Simulation summary

* Sb4SeTe5 (Cm): MACE-MPA-0 (machine-learned potential) cell volume (20 atoms) 667.9 Å³
* Co3 Ni1 Si8 (Pm-3m): DFT-PBEsol conventional cell volume (12 atoms) 150.8 Å³, volume per atom 12.57 Å³
* Sb1 Te4 Tl3 (I-43m): r²SCAN+rVV10 unit cell volume 550.2 Å³, number of formula units Z 2
* PaO2 (protactinium dioxide) (Fm-3m): PET-OMat-S (machine-learned potential) cell volume V 162.8 Å³, number of atoms in the cell 12
* Cu1 Li3 S3 Sr1 (R3m): DFT-r2SCAN cell volume V (hexagonal axes) 426.2 Å³, number of formula units Z 3
* La4 O4 Se3 (Amm2): DFT-r2SCAN unit-cell volume (Z = 2) 466.2 Å³
* Ca3Ni2Si7 (Cmmm): DFT-r2SCAN volume of the conventional unit cell (Z = 2) 406.8 Å³, volume per atom 16.95 Å³
* Co4As3PS4 (Cm): PET-OMat-S (machine-learned potential) volume of the conventional unit cell (24 atoms) 351.1 Å³, volume per atom 14.63 Å³
* B2 Rh1 Ru2 Sc1 (Cmmm): DFT-r2SCAN volume of the conventional unit cell 150.5 Å³, number of atoms in the cell 12
* D03 Cu3Al: EAM (force field) unit cell volume (Z = 4) 180.1 Å³
* Co2 Ir1 La6 (P-31m): r²SCAN+rVV10 unit cell volume 285.8 Å³, number of atoms in the cell 9
* PtO2 (Pa-3): SevenNet-l3i5 (machine-learned potential) cell volume (12 atoms) 124.5 Å³
* Pt3Hf4SnS16 (R-3m): r²SCAN+rVV10 conventional cell volume (hexagonal axes) 1560 Å³, number of atoms in the cell 72
* Br2 Hg1 I2 Tl2 (Ama2): r²SCAN+rVV10 unit cell volume 1006 Å³, number of atoms in the cell 28
* Mg2Sc6O (Fm-3m): PET-OMAD-S (machine-learned potential) unit cell volume (Z = 4) 727.1 Å³
* Ga2 Se1 Te1 (P-6m2): optPBE-vdW unit cell volume 233.1 Å³, number of atoms in the cell 8, volume per atom 29.14 Å³